Simulation summary

MnFe3Al4 [#123] | PBEsol | density of states within about 0.4 eV of the Fermi energy: 1.036 states/eV per atom | spin polarisation near the Fermi level: -53.69 % | maximum local spin moment: 2.177 Bohr magnetons
GdYPd6In [#156] | HSE06 | density of states within about 0.4 eV of the Fermi energy: 0.284 states/eV per atom | spin polarisation near the Fermi level: 2.70 % | G_H: 22.56 GPa | Young's modulus (Voigt–Reuss–Hill average): 63.39 GPa | frequency of the highest optical mode at Γ in the computed cell: 256.0 cm-1 | maximum local spin moment: 7.091 Bohr magnetons
PdCuTe2Se2 [#3], superlattice with 2/2 periodicity | PBEsol | density of states within about 0.4 eV of the Fermi energy: 0.521 states/eV per atom | G_H: 25.57 GPa | Young's modulus (Voigt–Reuss–Hill average): 68.53 GPa | VRH Poisson's ratio: 0.340 | polycrystalline longitudinal sound velocity: 3.710 km/s | transverse wave speed c_T in a polycrystalline solid: 1.826 km/s
Ir2Ni4Al2C [P4/mmm] | HSE06 | density of states within about 0.4 eV of the Fermi energy: 0.172 states/eV per atom
BaSrZn2SiSn [#156], neutral Zn antisite on the Sn site, calculated in a cell of 24 atoms | PBEsol | density of states within about 0.4 eV of the Fermi energy: 0.424 states/eV per atom
NiAu4Cu3Sn4 [Pmmm], neutral Sn interstitial, 24-atom cell | SG4 | density of states within about 0.4 eV of the Fermi energy: 0.376 states/eV per atom
TaCr2 [I41/amd] | MS-PBEl | density of states within about 0.4 eV of the Fermi energy: 0.965 states/eV per atom
Hf6NbCr2In3 [Cmmm] | PBEsol | density of states within about 0.4 eV of the Fermi energy: 0.771 states/eV per atom | G_H: 56.64 GPa | Young's modulus (Voigt–Reuss–Hill average): 147.8 GPa | frequency of the highest optical mode at Γ in the computed cell: 221.7 cm-1 | mixing energy relative to Hf2CrIn and Hf2NbIn in the P4/mmm structure: 17.79 meV per atom | VRH Poisson's ratio: 0.305
Hf2ZrNbS8 [P3m1], -1.6% uniaxial strain along [1-100] | rev-vdW-DF2 | density of states within about 0.4 eV of the Fermi energy: 0.235 states/eV per atom | elastic strain energy: 2.415 meV per atom | stress along the uniaxial loading direction (positive for tension): -2.207 GPa
Ca3Au4Zn7 [#2], neutral vacancy on the Zn sublattice (next to 4 Au, 4 Ca and 3 Zn), calculated in a cell of 28 atoms | BEEF-vdW | density of states within about 0.4 eV of the Fermi energy: 0.417 states/eV per atom
La5Y3Bi4As2Te2 [Cm] | HSE06 | density of states within about 0.4 eV of the Fermi energy: 0.281 states/eV per atom | mixing energy relative to La4Bi2AsTe and Y4Bi2AsTe in the P2/m structure: 22.11 meV per atom
Sc4ZrTiO2 [P-6m2], 1 + 1 superlattice | HSE06 | density of states within about 0.4 eV of the Fermi energy: 0.611 states/eV per atom
Ba2Pt3AuGa4 [#115] | HSEsol | density of states within about 0.4 eV of the Fermi energy: 0.465 states/eV per atom
PtNi3Si4 [#11], substitutional Sb impurity at the Si site (next to 6 Ni and 2 Si), substitution level 1/16 | r2SCAN | density of states within about 0.4 eV of the Fermi energy: 0.303 states/eV per atom
In2SbAs [#187], P = 1 GPa | r2SCAN-L | density of states within about 0.4 eV of the Fermi energy: 0.442 states/eV per atom
V7Rh [#139], substitutional Cr impurity at the vanadium site (next to 1 Rh and 13 V), substitution level 1/28 | HSE06 | density of states within about 0.4 eV of the Fermi energy: 0.692 states/eV per atom